compound; symmetry; system; method; remark; result
VCuAl; -; (001)-oriented film, about 8 Å thick; LDA; -; density of states within about 0.2 eV of the Fermi level 0.599 states/eV per atom
Hf2CS MAX phase; P63/mmc; -2% biaxial strain in the (0001) plane; BEEF-vdW; -; "density of states within about 0.2 eV of the Fermi level 0.172 states/eV per atom; energy relative to the unstrained cell 12.95 meV/atom; mean in-plane stress, positive in tension -7.100 GPa"
orthorhombic TaWMo2As4; Pmm2; -; r2SCAN+D3(BJ)-ATM; -; density of states within about 0.2 eV of the Fermi level 0.483 states/eV per atom
In3GaNSb3; R3m; -; r2SCAN; -; density of states within about 0.2 eV of the Fermi level 0.144 states/eV per atom
hexagonal Hf4O2AsTe; P-6m2; -; PBEsol; -; "density of states within about 0.2 eV of the Fermi level 0.545 states/eV per atom; shear modulus (Hill average) 43.51 GPa; Young's modulus (Hill average) 118.9 GPa; elastic constant C11 193.0 GPa; elastic constant C12 116.3 GPa; elastic constant C13 116.9 GPa"
orthorhombic La2Sc2HfZrPt4; C222; +2.25% shear strain between [100] and [001]; MGGAC; -; density of states within about 0.2 eV of the Fermi level 0.821 states/eV per atom
(1 0 0) tetragonal ZrIn2Al surface; I4/mmm; 10.3 Å film; SCAN+rVV10; doubtful; density of states within about 0.2 eV of the Fermi level 0.571 states/eV per atom
cubic ZrV3C4; Pm-3m; on the lattice of ZrTa3C4; HSE06; -; density of states within about 0.2 eV of the Fermi level 0.469 states/eV per atom
tetragonal Ta2Ti2GeSi; P4mm; +0.75% shear strain between [110] and [001]; HSE06; -; "density of states within about 0.2 eV of the Fermi level 0.410 states/eV per atom; energy relative to the unstrained cell 0.032 meV/atom; shear stress 0.317 GPa"
orthorhombic Sc2SiGe; Amm2; +2.25% shear strain between [010] and [001]; N12-SX; -; "density of states within about 0.2 eV of the Fermi level 0.369 states/eV per atom; mean Fermi velocity 6.178 10⁵ m/s"
RhAuIn4; -; (101) film, about 7 Å thick ({111} on the underlying cubic axes), with Ga for the outermost In; PBEsol; doubtful; density of states within about 0.2 eV of the Fermi level 0.613 states/eV per atom
tetragonal HfTaIr4Zn2; P4/mmm; -; r2SCAN; -; density of states within about 0.2 eV of the Fermi level 0.252 states/eV per atom
(1 1 0) tetragonal Co4CuAl5 surface; P4/mmm; 8.0 Å film; r2SCAN+rVV10; -; density of states within about 0.2 eV of the Fermi level 0.567 states/eV per atom
monoclinic PdPtB; P2/m; +2.25% biaxial strain in the (001) plane; BLYP; -; density of states within about 0.2 eV of the Fermi level 0.292 states/eV per atom
rhombohedral IrRu6; R-3m; on the lattice of IrCo6; GAM; -; density of states within about 0.2 eV of the Fermi level 0.857 states/eV per atom
cubic KCl2; Fm-3m; -; OFR2; -; "density of states within about 0.2 eV of the Fermi level 2.437 states/eV per atom; mean Fermi velocity 1.712 10⁵ m/s"